Calculated properties

Compound, Symmetry, System, Functional, Remark, Result
hexagonal La2O3, P-3m1, Sr on La's site next to a vacancy of La, HSE06, the host may rearrange around Sr_La–v_La(-2), metastable ε(−/2−) − E_v 1.21 eV; metastable E_c − ε(−/2−) 4.10 eV; metastable ε(2−/3−) − E_v 2.30 eV; metastable E_c − ε(2−/3−) 3.01 eV
GaP, -, pair made of interstitial hydrogen and substitutional sulfur on the phosphorus site, r²SCAN, -, metastable ε(2+/+) − E_v 0.82 eV; metastable ε(+/0) − E_v -0.10 eV
zinc blende BN, -, pair made of substitutional oxygen on the nitrogen site and substitutional carbon on the boron site, HSE06, C_B–O_N(-3) has rearranged away from the named sites; some electrons of C_B–O_N(-3) may be the host's own, metastable ε(2−/3−) − E_v 5.71 eV; metastable E_c − ε(2−/3−) 0.09 eV
MgO, -, pair made of substitutional gallium on the magnesium site and substitutional fluorine on the oxygen site, r²SCAN, -, metastable ε(2+/+) − E_v 3.99 eV; metastable ε(+/0) − E_v 3.80 eV
HfO4Zr, "Pc, #7", "pair made of interstitial hydrogen and substitutional magnesium on the hafnium site, ordered alloy structure", r²SCAN, -, metastable ε(0/−) − E_v 0.19 eV; metastable ε(2−/3−) − E_v 2.50 eV
m-O2Zr, -, pair made of substitutional yttrium on the zirconium site and substitutional scandium on the zirconium site, HSE06, -, metastable ε(−/2−) − E_v 0.78 eV; metastable E_c − ε(−/2−) 4.43 eV
alpha-quartz SiO2, P3221, Ga on Si's site next to interstitial Na, r²SCAN, the host may rearrange around Ga_Si–Na_i(-2); Ga_Si–Na_i(-2) may not be converged; some electrons of Ga_Si–Na_i(-2) may be the host's own, metastable ε(−/2−) − E_v 3.50 eV
cubic O3Y2, -, substitutional zinc on the yttrium site, HSE06, -, metastable ε(−/2−) − E_v 5.55 eV; metastable E_c − ε(−/2−) 0.11 eV
romarchite (OSn), -, pair made of substitutional yttrium on the tin site and substitutional fluorine on the oxygen site, r²SCAN, F_O–Y_Sn(0) has rearranged away from the named sites, metastable ε(+/0) − E_v 0.04 eV
β-Ga2O3, C2/m, Li on Ga's site next to S on O's site, HSE06, -, metastable ε(3+/2+) − E_v 1.56 eV; metastable E_c − ε(3+/2+) 2.62 eV; metastable ε(2+/+) − E_v 2.87 eV; metastable E_c − ε(2+/+) 1.31 eV; metastable ε(+/0) − E_v 2.02 eV; metastable E_c − ε(+/0) 2.17 eV